Calculations on tetragonal Al4PAsSb2 (space group #82) with GGA-PBEsol (remark: doubtful) yield a mean high-frequency relative permittivity of 10.70, a mean κ_lat (T = 300 K) of 25.46 W/m·K, an in-plane (⊥ c) lattice thermal conductivity at room temperature of 26.45 W/m·K, a c-axis κ_lat at room temperature of 23.47 W/m·K, a mean phonon thermal conductivity κph at room temperature, excluding phonon-isotope scattering of 25.88 W/m·K and a directionally averaged long-wavelength refractive index of 3.271.

Calculations on tetragonal Na2AgAsTe4 (space group #82) with r²SCAN (remark: doubtful) yield a mean high-frequency relative permittivity of 10.93 and a directionally averaged long-wavelength refractive index of 3.306.

With r²SCAN, we obtain for tetragonal Ca2SF2 (space group #139) a mean high-frequency relative permittivity of 3.608, a directionally averaged long-wavelength refractive index of 1.899 and an optical birefringence (extraordinary minus ordinary) of -0.157.

With r²SCAN+D3(BJ)-ATM, we obtain for NaInSe2 (space group I-42d) a mean high-frequency relative permittivity of 4.866 and a directionally averaged long-wavelength refractive index of 2.206.